DFT results

CoNiSb4 (P2/m) by r2SCAN meta-GGA (remark: metallic, and in good metals electrons carry most of the heat) => B/G 1.96, v_l 4.59 km s⁻¹, shear wave velocity 2.53 km s⁻¹, v_m 2.82 km s⁻¹, Debye temp. 306 K, minimal lattice thermal conductivity (k_min) 0.71 W/mK
Sn5Sb4Te (Immm) by r2SCAN+rVV10 (remark: metallic, and in good metals electrons carry most of the heat) => B/G 2.05, v_l 3.72 km s⁻¹, shear wave velocity 2.02 km s⁻¹, v_m 2.26 km s⁻¹, Debye temp. 219 K, minimal lattice thermal conductivity (k_min) 0.46 W/mK
Sr3Pd7Al2 (R-3m) by r2SCAN meta-GGA (remark: metallic, and in good metals electrons carry most of the heat) => B/G 2.48, v_l 4.30 km s⁻¹, shear wave velocity 2.20 km s⁻¹, v_m 2.47 km s⁻¹, Debye temp. 273 K, minimal lattice thermal conductivity (k_min) 0.67 W/mK
Cu4S2Cl5 (P-1) by r2SCAN meta-GGA (remark: metallic, and in good metals electrons carry most of the heat) => B/G 2.50, v_l 3.42 km s⁻¹, shear wave velocity 1.75 km s⁻¹, v_m 1.96 km s⁻¹, Debye temp. 206 K, minimal lattice thermal conductivity (k_min) 0.48 W/mK